First-principles data

compound  functional  remark  result
cubic LuRh2(111) on a tetragonal TiAl(001) substrate  r2SCAN+rVV10  -  separation work 5.17 J/m2; shortest nearest-neighbour distance across the interface 2.29 angstrom; contact potential across the interface 0.531 eV
hexagonal MgB2(0001) on a body-centered cubic Ta(111) substrate  r2SCAN+rVV10  -  separation work 7.33 J/m2; shortest nearest-neighbour distance across the interface 2.36 angstrom
face-centered cubic Pt(111) on an orthorhombic Cu2GeTe3(010) substrate, fit 4  r2SCAN+rVV10  -  separation work 2.01 J/m2; shortest nearest-neighbour distance across the interface 2.52 angstrom; contact potential across the interface 1.12 eV
face-centered cubic Th(111) on an orthorhombic MoO3(100) substrate  r2SCAN+rVV10  this method failed a lab check: work of separation  separation work 4.72 J/m2
Fe2P-type Pd2Si(0001) on a cubic VH2(111) substrate  r2SCAN+rVV10  -  separation work 2.18 J/m2; shortest nearest-neighbour distance across the interface 1.82 angstrom; contact potential across the interface 0.156 eV
bct In(101) on a monoclinic As2Se3(010) substrate  r2SCAN+rVV10  this method failed a lab check: work of separation  separation work 0.453 J/m2
tetragonal NbRu(101) on a tetragonal MgAs4(103) substrate  r2SCAN+rVV10  this method failed a lab check: work of separation  separation work 2.58 J/m2
Fm-3m PbSe(100) on F-43m InP(100), fit 2  r2SCAN+rVV10  -  separation work 0.838 J/m2; shortest nearest-neighbour distance across the interface 2.89 angstrom; interface dipole -0.240 eV
face-centered cubic Rh(100) on an orthorhombic ZrGe2(010) substrate  r2SCAN+rVV10  -  separation work 5.39 J/m2; shortest nearest-neighbour distance across the interface 2.46 angstrom; contact potential across the interface 0.845 eV
Pnnm OsSb2(110) on P63/mmc MoSe2(0001), fit 2  r2SCAN+rVV10  -  separation work 0.385 J/m2; shortest nearest-neighbour distance across the interface 3.32 angstrom; interface dipole -0.163 eV
hexagonal WSe2(0001) on an orthorhombic MgB4(100) substrate  r2SCAN+rVV10  -  separation work 0.44 J/m2; shortest nearest-neighbour distance across the interface 2.92 angstrom
hexagonal Zn(0001) on a tetragonal Pt3Ge(101) substrate  r2SCAN+rVV10  -  separation work 2.52 J/m2; shortest nearest-neighbour distance across the interface 2.46 angstrom; contact potential across the interface -1.06 eV
rhombohedral PdCoO2(01-15) on a hexagonal MoC(10-10) substrate  r2SCAN+rVV10  -  separation work 3.44 J/m2; shortest nearest-neighbour distance across the interface 1.43 angstrom; contact potential across the interface -1.03 eV
cubic BAs(110) on a rhombohedral NaYS2(10-14) substrate, fit 3  r2SCAN+rVV10  -  separation work 0.375 J/m2; shortest nearest-neighbour distance across the interface 1.98 angstrom; interface dipole 0.814 eV
trigonal HfSe2(0001) on a hexagonal BN(0001) substrate  r2SCAN+rVV10  -  separation work 0.31 J/m2; shortest nearest-neighbour distance across the interface 3.41 angstrom; interface dipole 0.24 eV
monoclinic SrBi2O4(100) on a tetragonal BaHfN2(001) substrate  r2SCAN+rVV10  -  separation work 0.39 J/m2; shortest nearest-neighbour distance across the interface 3.11 angstrom; interface dipole 0.02 eV
α-CaF2(110) on a cubic MgSe2(110) substrate  r2SCAN+rVV10  -  separation work 0.728 J/m2; shortest nearest-neighbour distance across the interface 1.90 angstrom; interface dipole -2.67 eV
P42/mmc PtS(100) on R-3m Ge4As2Te7(0001)  r2SCAN+rVV10  -  separation work 1.15 J/m2; shortest nearest-neighbour distance across the interface 2.64 angstrom; interface dipole 0.90 eV
face-centered cubic Au(110) on a tetragonal AlGaAs2(100) [zincblende (110)] substrate  r2SCAN+rVV10  this method failed a lab check: work of separation  separation work 1.48 J/m2
interface between Na(110) and Co-terminated CoSi(111) (FeSi structure)  r2SCAN+rVV10  -  ideal work of separation (W_sep) 1.43 J/m2; work of adhesion Wad (at most 2γ_metal) 0.53 J/m2; contact angle (CA) 0 degrees; interfacial separation 1.84 angstrom
tetragonal Pd4Se(100) on a tetragonal MgAs4(101) substrate  r2SCAN+rVV10  this method failed a lab check: work of separation  separation work 2.51 J/m2
rutile-type RuO2(100) on a cubic BaZrO3(100) substrate, fit 3  r2SCAN+rVV10  this method failed a lab check: work of separation  separation work 0.862 J/m2
orthorhombic ZrSi(010) on a fcc Cu(110) substrate, fit 2  r2SCAN+rVV10  -  separation work 2.77 J/m2; shortest nearest-neighbour distance across the interface 2.33 angstrom; contact potential across the interface -0.0315 eV
trigonal La2O3(0001) on a tetragonal AgGaSe2(110) substrate  r2SCAN+rVV10  -  separation work 0.69 J/m2; shortest nearest-neighbour distance across the interface 1.87 angstrom; interface dipole -1.03 eV